Computed values

LDA run on SnGe2SeTe2 (space group P3m1) finished: cell volume V = 155.4 Å³, number of formula units Z = 1
HSE06 run on TiWSi (space group P4/nmm) finished: cell volume V (6 atoms) = 92.75 Å³, volume per atom = 15.46 Å³
PBE run on Hf2CrN3 (space group I4/mmm) finished: cell volume V = 132.4 Å³, number of atoms in the cell = 12
PET-MAD-S 1.6+D3(BJ) (machine-learned potential) run on C10H8Br2Cl2N2Pt (space group P-1) finished: cell volume V = 319.4 Å³, number of formula units Z = 1
r2SCAN+U run on La2CuCoO6 (space group R-3) finished: cell volume V (hexagonal axes, Z = 3) = 349.5 Å³, volume per atom = 11.65 Å³
r2SCAN run on BaCuO6I (space group P-31c) finished: cell volume V = 267.6 Å³, number of atoms in the cell = 18
PET-MAD-S 1.6 (machine-learned potential) run on NbWSi4 (space group C2/m) finished: cell volume V (Z = 2) = 166.7 Å³
PET-OMAD-S (machine-learned potential) run on TiZnTe4 (space group P2/m) finished: cell volume V (6 atoms) = 160.6 Å³
PBE run on NiRuAl2 (space group P4/mmm) finished: cell volume V = 51.29 Å³, number of formula units Z = 1, volume per atom = 12.82 Å³
PET-OMat-S (machine-learned potential) run on Hg2Mo2NiIr3 (space group I4mm) finished: cell volume V = 254.6 Å³, number of atoms in the cell = 16
vdW-DF-C09 run on rhombohedral WS2 finished: cell volume V (hexagonal axes) = 156.7 Å³, number of atoms in the cell = 9
r2SCAN+SOC run on La4Y2Si3Se3 (space group C2/m) finished: cell volume V (24 atoms) = 679.4 Å³
HSE03 run on HfTiZr4Si4 (space group P4/m) finished: cell volume V = 180.0 Å³, number of formula units Z = 1
PET-MAD-S 1.6 (machine-learned potential) run on TaPd5Zn4 (space group P4/mmm) finished: cell volume V = 143.8 Å³, number of atoms in the cell = 10, volume per atom = 14.38 Å³
r2SCAN+U run on K2Cu3RuF12 (space group R-3m) finished: cell volume V (hexagonal axes, Z = 3) = 829.4 Å³
r2SCAN run on B2 NiAl (space group Pm-3m) finished: cell volume V (Z = 1) = 23.45 Å³
PET-OMat-S (machine-learned potential) run on MgCdSeTe (space group P3m1) finished: cell volume V = 127.9 Å³, number of formula units Z = 1, volume per atom = 31.98 Å³
r2SCAN run on α-Ti (space group P6_3/mmc) finished: cell volume V (2 atoms) = 34.60 Å³
SCAN run on TaN (space group Pm-3m) finished: cell volume V (6 atoms) = 74.90 Å³
MS-B86bl run on Ru2Al7 (space group P-31m) finished: cell volume V = 134.8 Å³, number of formula units Z = 1
r2SCAN run on rock-salt HgS (space group Fm-3m) finished: cell volume V = 168.0 Å³, number of atoms in the cell = 8
r2SCAN+rVV10 run on TlO(OH) (space group P2_1/c) finished: cell volume V = 177.8 Å³, number of formula units Z = 4, volume per atom = 11.11 Å³
SevenNet-0 (machine-learned potential) run on NiCrF6 (space group R-3) (remark: not the ground state) finished: cell volume V (hexagonal axes, Z = 3) = 319.0 Å³
r2SCAN run on Ca2Hg6S5Se3 (space group P3m1) finished: cell volume V = 458.9 Å³, number of atoms in the cell = 16, volume per atom = 28.68 Å³